Simulation summary

formula, symmetry, method, remark, net spin moment [μB/atom]
Sr4NiPt, "R-3m, #166", DFT-PBEsol, -, 0.00
LiPtIn4, "I422, #97", DFT-PBE, -, 0.00
BaAg2SnSe4, P2/c, DFT-r2SCAN, -, 0.00
CaIrSi, "P4/nmm, #129", DFT-PBE, -, 0.00
Ba5IrPb2, "Fmmm, #69", DFT-r2SCAN, -, 0.00
HgSnF8, "C2/m, #12", optB86b-vdW, -, 0.00
NaSrBiF6, "P3, #143", DFT-r2SCAN, -, 0.00
CsInBr4, I41/a, r²SCAN+rVV10, -, 0.00
Mg2Ga5, "I4/mmm, #139", DFT-r2SCAN, -, 0.00
SrVO3F, Pnma, DFT-r2SCAN, -, 0.00
Zn3Se3·8H2O, Imm2, r²SCAN+rVV10, -, 0.00
Pt3Hg2Zn, "P4/mmm, #123", DFT-r2SCAN, -, 0.00
SrCaGa3Al, "P3m1, #156", DFT-r2SCAN, -, 0.00
CaMg4SiSb2, "R-3m, #166", DFT-r2SCAN, -, 0.00
KBeAs, "Cmcm, #63", DFT-HSE06, -, 0.00
LiPb3BiO5, Cm, DFT-HSE06, -, 0.00
B2 ScRh, "Pm-3m, #221", DFT-r2SCAN, -, 0.00
Sm7Ag33In8, "F-43m, #216", DFT-r2SCAN, 4f moments left out, 0.00
Ba2Ca(BO3)2, "C2/m, #12", DFT-r2SCAN, -, 0.00
CsBa(CO3)F, "P-6m2, #187", DFT-r2SCAN, -, 0.00
TiRuAs, "P-62m, #189", r²SCAN+rVV10, -, 0.00
Cs3C8, "R-3m, #166", DFT-r2SCAN, -, 0.00
CsNaBa2U2O9, "P-3m1, #164", DFT-r2SCAN, -, 0.00
As8O13, "R-3m, #166", r²SCAN+D4, -, 0.00
Lu6YOs3, "P4/mmm, #123", DFT-r2SCAN, -, 0.00
BaPr2NiO5, "Immm, #71", DFT-r2SCAN, 4f moments left out, 0.00
Li2CdCl4, "Cmmm, #65", DFT-r2SCAN, -, 0.00
YB3O6, P-6c2, DFT-r2SCAN, -, 0.00
Na2BaVSe4, "P-421c, #114", DFT-r2SCAN, -, 0.12
Cd(IO3)2, "P21, #4", DFT-r2SCAN, -, 0.00
Na2HfSe3, "C2/m, #12", DFT-HSE06, -, 0.00
NiAl2O4, "R3m, #160", r²SCAN+U, -, 0.00